{"formula": "Si5C", "sg": "Cm, no. 8", "xc": "DFT (PBEsol)", "volume of the unit cell [Å³]": 198.7, "number of atoms in the cell": 12}
{"formula": "PtCo2Fe", "sg": "Pmmm, no. 47", "xc": "DFT (PBEsol)", "volume of the unit cell [Å³]": 47.80, "number of atoms in the cell": 4}